{"formula": "WV3C4", "sg": "P-6m2", "xc": "DFT-PBEsol", "remark": "without LO-TO splitting", "highest-frequency Γ mode without LO–TO splitting [cm^-1]": 661}
{"formula": "KHg2PdBr8", "sg": "P-1", "xc": "r2SCAN+rVV10", "computed energy gap [eV]": 0.70}
{"formula": "Dy2Be2GeO7", "sg": "P-421m", "xc": "GW (G0W0 from r2SCAN)", "remark": "4f levels left out", "computed smallest direct gap [eV]": 7.32, "Z(VBM)": 0.79, "Z(CBM)": 0.85}
{"formula": "BiGaO3", "sg": "R-3", "xc": "DFT-HSE06", "computed energy gap [eV]": 4.16}
{"formula": "CrWO4", "sg": "Cmmm", "xc": "r2SCAN+U", "band-gap shift per unit pressure [meV/GPa]": -2.2, "computed bandgap volume deformation potential αV [eV]": 0.54, "computed direct-gap volume deformation potential aV [eV]": 1.83, "slope of ln(magnetic moment) vs. ln(volume)": 0.20, "bulk modulus of elasticity [GPa]": 242}
{"formula": "ZrCuSn", "sg": "Pnma", "xc": "DFT-r2SCAN", "electrical resistivity due to phonon scattering at 300 K in the direction of highest conductivity, calculated with r²SCAN [uOhm cm]": 20.76, "ratio of the largest to the smallest principal resistivity calculated with r2SCAN": 2.15, "phonon-limited resistivity at 77 K from the Ziman formula (r2SCAN) [uOhm cm]": 5.50, "phonon-limited (1/ρ)(dρ/dT) at T = 300 K from r2SCAN [% per K]": 0.355, "Drude relaxation time at 300 K (r2SCAN) [fs]": 14.9, "plasma energy ħω_p (r2SCAN) [eV]": 3.21}
{"formula": "F-43m GaN(100) on Cmcm InBr(010)", "xc": "r2SCAN+rVV10 with HSE06 band edges", "valence-band offset (film minus the substrate) [eV]": -1.10, "conduction-band offset (film minus the substrate) [eV]": 0.60}
{"formula": "Ba8O7", "sg": "Fm-3m", "xc": "optB86b-vdW", "ρ [g/cm³]": 5.96, "energy above the lowest-energy combination of other phases [meV per atom]": 48, "DOS at the Fermi level [per eV per atom]": 0.22}
{"formula": "ZrIr2 contact to 3C-SiC(110)", "xc": "DFT-r2SCAN", "specific interfacial energy [J m-2]": 1.18}
{"formula": "CaYNi2As2", "sg": "P-3m1", "xc": "PET-OMat-S (machine-learned potential)", "average volume per atom [A^3/atom]": 19.0}
{"formula": "La2Cr2Si2N", "sg": "C2/m", "xc": "DFT-r2SCAN", "antiferromagnetic-to-paramagnetic transition temperature [K]": 1030, "mean-field transition temperature TMF [K]": 1520, "Weiss temperature [K]": -1020, "width of the magnon spectrum [meV]": 332, "spin-wave velocity along the fastest direction [km/s]": 96}
{"formula": "Sc4PtAg3", "sg": "P4/mmm", "xc": "DFT-r2SCAN", "small-sphere absorption in water over the 400–700 nm range [μm²/μm³]": 29, "small-sphere absorption in water over the 700–1350 nm range [μm²/μm³]": 9.1}